{"compound": "CoNiSi4", "space_group": "I41/amd", "method": "r²SCAN", "frequency increase Δω of the highest Raman mode on a linear contraction of 1% [cm^-1]": 24.3}